Calculated properties

orthorhombic SnCSi6 [I212121, no. 24] | GGA-PBEsol | atomic volume 18.2 Å³/atom
rhombohedral Ag2MnSnBr6 [R-3, no. 148] | r2SCAN+U+rVV10 | VB1–VB2 splitting in the spin channel of the VBM 0.01 eV
orthorhombic HfCo5 [Cmmm, no. 65] | r2SCAN with spin–orbit coupling | spin magnetization 1.10 T
Si5Ge3Sn2 [R3m], at 4 GPa | PET-OMat-S (machine-learned potential) | frequency of the lowest Γ-point optical mode (negative values denote imaginary frequencies) 32.71 1/cm